crystal	space group	theory	result
LuCo3Ag2	P6/mmm	PET-OMat-S (machine-learned potential)	cell volume (Z = 1) 95.94 Å³; volume per atom 15.99 Å³
AlGaF6	R-3	revTPSS	unit cell volume (hexagonal axes) 271.8 Å³; number of formula units Z 3; volume per atom 11.32 Å³
SnIn2	Fm-3m	PBE	unit cell volume 383.7 Å³; number of formula units Z 4
SnAsI	R3m	HSE06+D3	cell volume V (hexagonal axes, 9 atoms) 291.0 Å³; volume per atom 32.33 Å³
Al6Sn5	R-3c	MACE-MPA-0 (machine-learned potential)	cell volume (hexagonal axes) 1704 Å³; number of formula units Z 6; volume per atom 25.82 Å³
YFe4	I4/mmm	PBE	unit cell volume (10 atoms) 147.5 Å³
chalcopyrite AgGaS2	I-42d	LDA	conventional cell volume (16 atoms) 327.6 Å³
InAl2P3	P3m1	GFN1-xTB (tight binding)	conventional cell volume 277.1 Å³; number of atoms in the cell 12; volume per atom 23.09 Å³
Ir2ZnAl	P4/mmm	OFR2	volume of the unit cell (4 atoms) 53.52 Å³; volume per atom 13.38 Å³
Mg3HgBe4Te8	P-4	r²SCAN+rVV10	unit cell volume (16 atoms) 439.7 Å³
Cs2Pb2O3	I213	PBEsol	unit cell volume 738.4 Å³; number of atoms in the cell 28
Cd3IrAu2	P4/mmm	BEEF-vdW	volume of the conventional unit cell 114.9 Å³; number of atoms in the cell 6
ZnIn12Bi3	P4/mmm	r²SCAN	cell volume V (Z = 1) 436.3 Å³
BaHfN2	I-42d	mBEEF	volume of the conventional unit cell (Z = 4) 304.6 Å³
Fe2Al5Ge3	Pmma	r²SCAN	cell volume (80 atoms) 1307 Å³
Rh2In3As	Fmm2	r²SCAN	cell volume V (Z = 4) 451.0 Å³